First-principles data

intermetallic Co2Rh5Pt2 (space group C2/m, No. 12) by r²SCAN with spin–orbit coupling → magnetic anisotropy constant 2.30 MJ/m³, magnetic anisotropy energy 0.88 meV per magnetic atom, magnetic anisotropy field 7.9 T, magnetic hardness parameter 2.32, bound on the energy product 106 kJ/m³, spin magnetisation 0.73 T
AlAgGeS4 (space group I-4, No. 82), conduction-band electrons by HSE06 with spin–orbit coupling → Seebeck coefficient at 300 K (doping 1e+18 per cm³) -548 μV/K, Seebeck coefficient at 300 K (doping 1e+19 per cm³) -363 μV/K, Seebeck coefficient at 300 K (doping 1e+20 per cm³) -222 μV/K, Seebeck coefficient at 300 K (doping 1e+21 per cm³) -97 μV/K
Mg2Ca2Sr2SbAsP2 (space group Cm, No. 8) by DFT-LDA → volume 25 Å³/atom
K2Co3V2O10H2 (space group C2/m, No. 12) by r²SCAN+U → hole mass (at 2° from c) 6.9 m_e, hole mass (at 2° from the normal to the bc plane) 44 m_e